DFT results

Fe5Rh3 in Im-3m by PET-OMat-S (machine-learned potential) → unit cell volume (16 atoms) 210.7 Å³
orthorhombic Al3 Ir2 Sr1 in Cmcm by r2SCAN meta-GGA → volume of the unit cell (Z = 4) 455.5 Å³
cubic F2 Pd1 in Pa-3 by r2SCAN0 → cell volume (12 atoms) 150.1 Å³, volume per atom 12.51 Å³
triclinic Au1 Cu4 Ni2 in P-1 by r2SCAN meta-GGA → cell volume 84.14 Å³, number of formula units Z 1, volume per atom 12.02 Å³